Simulation summary

LaMn4Si2 in Cmmm
functional: r2SCAN
magnetic moment: 0.00 μB/formula unit

GdVO3 in Pc
functional: r²SCAN+U
total spin moment per formula unit: 0.00 μB

Heusler MnPd2Ge in Fm-3m
functional: PBEsol
M_tot: 4.00 μB per formula unit

KAmSiSe4 in P21
functional: r²SCAN+rVV10
total spin moment per formula unit: 6.00 μB

Rb3Zr2Cl9 in P63/mmc
functional: HSEsol
total spin moment: 0.00 μB/formula unit

CsTi3O6 in Cm
functional: r2SCAN
remark: the magnetic order is undecided
total magnetic moment: 1.0 μB/formula unit

MgNi2O4 in Cmcm
functional: HSE06
total spin moment: 2.00 μB/formula unit

BaIr2Al2 in I4/mmm
functional: r2SCAN
total spin moment: 0.00 μB per formula unit

Ba3Nb16O23 in Cmmm
functional: r2SCAN
total magnetic moment: 0.00 μB/formula unit

Ru3P4 in C2/m
functional: r²SCAN+rVV10
net magnetic moment per f.u.: 0.00 Bohr magnetons

Fe2Pd6CuAg in Cm
functional: r2SCAN
remark: another spin order may be lower
net moment: 7.66 μB/formula unit

BaTi3O6 in P4/mmm
functional: RPBE
remark: another spin order may be lower
magnetic moment: 1.78 μB/formula unit